Within r2SCAN, a (110)-oriented surface of Dy-Fe-Al compound DyFe4Al8 in I4/mmm (half a plane of Fe termination above 2 Al) is found to have an outer atoms move out from slab middle (Fe) of -0.15 Å.
Within r2SCAN, a (111)-oriented surface of potassium selenate tellurate (K2(H6TeO6)(SeO4)) in C2/c (KH2 termination above K) is found to have an outer atoms move out from slab middle (K) of -0.52 Å.
Within r2SCAN+rVV10, a (311)-oriented surface of divanadium pentoxide (V2O5) in C2/m (half a plane of O termination above V, half a plane of O and O) is found to have an outer atoms move out from slab middle (O) of 0.12 Å.
Within r2SCAN, a (001)-oriented surface of hexavanadium tridecaoxide (V6O13) in C2/m (2 O termination above O) is found to have an outer atoms move out from slab middle (O) of 0.00 Å.